Simulation summary

With r²SCAN+rVV10, we obtain for C$_{10}$H$_{10}$Cl$_{2}$Cr$_{2}$N$_{2}$O$_{6}$ (P2$_{1}$/c) a hull distance of 341 meV atom⁻¹, a cohesive energy of 4.84 eV/atom and a theoretical density of 1.99 g/cm^3.
Calculations on MoPdPt$_{6}$ (P4/mmm) with r2SCAN yield an EFG V$_{zz}$ (Mo) of 1.27 ×10²¹ V/m², a Mo quadrupolar asymmetry parameter η$_{Q}$ of 0.00, a magnitude of the Mo quadrupole coupling constant of 0.673 MHz, a highest ν$_{NQR}$(Mo) of 0.202 MHz and a Pd quadrupolar asymmetry parameter η$_{Q}$ of 0.00.
With HSE06, we obtain for Ag3CoF6 (Immm) a theoretical minimum direct energy gap of 3.14 eV and a theoretical band gap with SOC of 2.55 eV.
With PBEsol+U, we obtain for copper monoxide (CuO) (P4$_{2}$/mmc) a band center of the strongest IR absorption of 503 cm^-1, an integrated intensity of the strongest infrared absorption band of 420 km/mol, a sum of IR intensities of 752 km/mol and a highest LO frequency of the IR-active modes of 608 cm^-1.
With r2SCAN, we obtain for Zr$_{6}$TaIn$_{5}$ (Cmmm) a number of 5p electrons per indium atom in filled states of 2.3 and a mean energy of the filled indium 5p states measured from the Fermi level of -2.56 eV.
Calculations on CaLaAgFeO$_{6}$ (P1) with r²SCAN+U yield an elastic constant C$_{44}$ of 68.3 GPa, an elastic constant C$_{55}$ of 53.1 GPa, an elastic constant C$_{66}$ of 36.7 GPa, an elastic constant C$_{14}$ of 5.2 GPa, an elastic constant C$_{15}$ of -0.3 GPa and an elastic constant C$_{16}$ of -23.2 GPa.
With r²SCAN+rVV10 with HSE06 band edges, we obtain for Os(0001) deposited on Sr-terminated SrHfO$_{3}$(101) an E$_{c}$ − E$_{F}$ at the interface of 3.35 eV.
With r²SCAN+rVV10 shifted to the HSE06 gap, we obtain for PtSeS (P3m1) a refractive index extrapolated to infinite wavelength of 4.17, an ε$_{∞}$ of 17.4, a RI at 589 nm of 5.34, a Δn (long-wavelength limit) of 0.515, a Δn(589 nm) of 2.429 and a lowest photon energy with direct absorption coefficient α$_{dir}$ ≥ 1 μm⁻¹ of 1.17 eV.
With LAK, we obtain for Mo$_{6}$B$_{2}$Ge (P312) (remark: doubtful: it includes the strain energy of another functional's geometry) a ΔE$_{mix}$ vs. P$\bar{3}$1m Mo$_{2}$Ge and P$\bar{3}$1m Mo$_{2}$B of 168.4 meV atom⁻¹.
With r2SCAN, we obtain for CsSc5S8 (C2/m) (at 300 K) a median free path ℓ of the phonons that carry heat of 10 nm, a median group speed of heat-conducting phonon modes of 2.3 km/s and a median phonon lifetime (heat-carrying modes) of 4.4 ps.
With HSE06+SOC, we obtain for ZnIn2SnP4 (I-42m) an undoped thermopower S at 900 K with relaxation time inversely proportional to the DOS of -784 μV/K.
With HSE06, we obtain for KNaAgF$_{6}$ (C2) a largest sphere-integrated Ag moment magnitude of 0.38 Bohr magnetons and a largest sphere-integrated F moment magnitude of 0.24 Bohr magnetons.